Calculated properties

When HfPdGe in Pnma is calculated with r2SCAN+rVV10, the net magnetic moment is 0.00 μB/formula unit. We ran SCAN on Fe2P2O7 in C2/m (remark: other calculations of this phase find no net moment) and found that its net magnetic moment is 8.00 μB/formula unit. We ran HSE on double perovskite barium lutetium tantalate and found that its net magnetic moment is 0.00 μB/formula unit. We ran r2SCAN+rVV10 on AlHTe in C2 and found that its net magnetic moment is 0.00 μB/formula unit. We ran r2SCAN+rVV10 on Ag2ZnSnTe3S in Cm and found that its net magnetic moment is 0.00 μB/formula unit. We ran r²SCAN on MnFeZn4 in P4/mmm and found that its net magnetic moment is 6.50 μB/formula unit. We ran HSEsol on RbCuFe2Se4 in P31 and found that its net magnetic moment is 0.00 μB/formula unit. We ran GGA-PBEsol on Gd6NiTe2 in P-62m and found that its net magnetic moment is 44.96 μB/formula unit. When γ-barium aluminum pentafluoride is calculated with r2SCAN+rVV10, the net magnetic moment is 0.00 μB/formula unit. When Tl2Zn2Pt3S6 in R-3m is calculated with r2SCAN+rVV10, the net magnetic moment is 0.00 μB/formula unit. When Ca3Co4Si4 in I-43m is calculated with r²SCAN, the net magnetic moment is 0.00 μB/formula unit. We ran r²SCAN on BiNbO4 (bismuth orthoniobate) in C2/c and found that its net magnetic moment is 0.00 μB/formula unit. We ran r²SCAN on UReB4 in P2/m and found that its net magnetic moment is 0.00 μB/formula unit. When BaIn2PaBr8 in P2/m is calculated with r2SCAN+rVV10, the net magnetic moment is 1.00 μB/formula unit. When Fe5IrSi2 in P-4m2 is calculated with OFR2, the net magnetic moment is 9.75 μB/formula unit. We ran r²SCAN on Zr5Si3B in P63/mcm and found that its net magnetic moment is 0.00 μB/formula unit.